First-principles data

Compound, Space group, Case, Theory, Remark, Result
TiHSeCl, R3m, -, r²SCAN+rVV10, -, size of the Cl NMR quadrupolar coupling CQ 4.95 MHz; highest Cl NQR frequency 2.48 MHz
α-AgGaO2, R-3m, "Ga vacancy, in equilibrium with the phases into which the crystal would decompose", r²SCAN with HSE06 band edges, -, formation energy with the Fermi level at midgap 4.84 eV
YCuIn, P-62m, -, r²SCAN, -, exothermicity of the reaction with Mg(s) 0.17 eV per Mg atom; weight gain in the first step of magnesium uptake 6.8 %
TiNbTe4, P2/m, -, r²SCAN+rVV10, -, resistivity–mean free path product along the worst axis 65.6 ×10⁻¹⁶ Ω m²
NaAl5Ti2O12, Pbam, (010)-oriented surface, r²SCAN, -, surface ionization potential (IP) 5.84 eV
Cd4Co, I4/m, "(001) in-plane biaxial strain of +2.25%, no out-of-plane cell relaxation", GGA-PBEsol, -, avg. NN distance rNN 2.656 Å; shortest Cd nearest-neighbour distance 2.656 Å; longest center-to-vertex distance in the Cd coordination polyhedron 2.656 Å
Gd2Ni2In, Cmmm, -, r²SCAN, -, DOS at the Fermi level 0.60 per eV per atom
Cu3PS4, I-42m, holes, HSE06 with spin–orbit coupling, -, "S (900 K, doping 1e+18 cm⁻³) 808 μV/K; S (900 K, doping 1e+19 cm⁻³) 609 μV/K; S (900 K, doping 1e+20 cm⁻³) 412 μV/K; S (900 K, doping 1e+21 cm⁻³) 221 μV/K"
Ta3Te2S4, P3m1, -, r²SCAN+rVV10, -, formation enthalpy -0.88 eV per atom
FeTaSe3, Cmc21, -, r²SCAN+rVV10, -, DOS at the Fermi level 0.15 per eV per atom
CdGa4As4Se, R3m, -, r²SCAN, -, frequency of the most intense Raman mode 261 cm^-1; area % of the strongest Raman peak 35; Raman scattering efficiency of the most intense mode 3100 ×10⁻⁹ per cm per sr; Raman efficiency (total) 8700 ×10⁻⁹ per cm per sr; orientationally averaged clamped-ion permittivity 10.90
TlSbP2S6, P21, valence-band holes, HSE06 with spin–orbit coupling, -, max. power factor/τ (T = 300 K) 15 ×10¹⁰ W/(m K² s); max. power factor/τ (T = 600 K) 23 ×10¹⁰ W/(m K² s); max. power factor/τ (T = 900 K) 24 ×10¹⁰ W/(m K² s)
Li3BiO3, P-1, -, r²SCAN with spin–orbit coupling, -, energy separation of the spin-split valence bands 0.00 meV; valence-band spin-splitting coefficient α 0.00 eV Å; conduction band spin-splitting energy 0.00 meV; k-linear conduction-band spin-splitting coefficient 0.00 eV Å
Ti3Ru2Ag, P4/mmm, -, r²SCAN, -, resistivity–mean free path product along the worst axis 18.9 ×10⁻¹⁶ Ω m²
CdMn5Br12, C2/m, -, HSE, -, theoretical band gap Eg 4.14 eV
PdAl, P213, "neutral Pd monovacancy, at the Pd-rich extreme", r²SCAN, -, defect formation energy 2.41 eV
Y4N2SeS2, C2/m, -, r²SCAN, -, average self-force constant of Y 184 N/m; average self-force constant of N 194 N/m; average self-force constant of Se 128 N/m; average self-force constant of S 96 N/m
TlBa2SbO6, Fm-3m, -, GW (G0W0@HSE06), -, theoretical band gap Eg 1.74 eV
Ca2Sb2O7, Fd-3m, -, r²SCAN, -, stiffness coefficient c11 289 GPa; stiffness coefficient c12 101 GPa; stiffness coefficient c44 113 GPa
ordered Na0.5Cs0.5BaCl3, R3, -, r²SCAN, -, formation enthalpy -2.56 eV per atom
"Cu2ZnGeSe4 (001) on an AlInN2 (010) [wurtzite (10-10)] substrate, fit 2", -, -, r²SCAN+rVV10, -, work of separation 1.29 J/m²; minimum distance across the interface d_min 1.89 Å; interfacial dipole shift -0.0379 eV
strontium dialuminate, C2/c, -, r²SCAN, -, axial strain εa (%) at a volume strain of 1% 0.38; percentage b-axis strain at 1% volumetric strain 0.33; percent c-axis strain at 1% volumetric strain 0.31
amorphous TaTbO4 on 4H-SiC, -, -, r²SCAN with hybrid band edges, a learned potential made the glass; this method failed a lab check: barrier for electrons; 4f levels left out, barrier height for electrons going from the semiconductor to the insulator 0.274 eV
SnGe2C4Si, Aem2, -, HSE, -, ρ_calc 5.727 g/cm³; avg. NN distance rNN 1.946 Å; lattice parameter along the a axis 6.539 Å; b-axis lattice constant 6.520 Å; cell length c 9.252 Å